| Crystal | Symmetry | Functional | Volume of the conventional unit cell (hexagonal axes, Z = 3) [Å³] |
|---|---|---|---|
| rhombohedral Al2Co3 | R-3m | PET-OMat-S (machine-learned potential) | 176.9 |